Ti<sub>4</sub>CN [I-4m2, tetragonal] / MACE-MPA-0 (machine-learned potential) / volume of the unit cell 157.4 Å³ / number of formula units Z 2
ScTaMo<sub>4</sub> intermetallic [F-43m, cubic] / PBE / volume of the unit cell (24 atoms) 421.5 Å³
Y<sub>3</sub>Ir intermetallic [Cmcm, orthorhombic] / PET-MAD-S 1.6 (machine-learned potential) / volume of the unit cell 436.3 Å³ / number of atoms in the cell 16
ZrNb2C2 [R-3m] / r2SCAN / cell volume (hexagonal axes) 205.5 Å³ / number of atoms in the cell 15 / volume per atom 13.70 Å³
Sc5Pb3 [P63/mcm] / PBE0 / cell volume (16 atoms) 385.4 Å³
GdTl3 [Pm-3m] / MACE-MPA-0 (machine-learned potential) / conventional cell volume 110.5 Å³ / number of atoms in the cell 4
SiGeC<sub>14</sub> [Imm2, orthorhombic] / PBE / unit-cell volume 227.5 Å³ / number of formula units Z 2
ZrPdSn [P63mc] / PET-OMAD-S (machine-learned potential) / volume of the unit cell 117.7 Å³ / number of atoms in the cell 6
RbNaCoMnSe3 [Cm] / r2SCAN / cell volume (28 atoms) 754.6 Å³ / volume per atom 26.95 Å³
1T-TiTe2 [P-3m1] / r2SCAN+D4 / volume of the conventional unit cell (Z = 1) 83.07 Å³
Ir<sub>2</sub>In<sub>3</sub> intermetallic [P-3m1, trigonal] / PBEsol / unit-cell volume 95.87 Å³ / number of formula units Z 1 / volume per atom 19.17 Å³
GaTi intermetallic [R-3m, rhombohedral] / MACE-MPA-0 (machine-learned potential) / cell volume V (hexagonal axes, 6 atoms) 97.00 Å³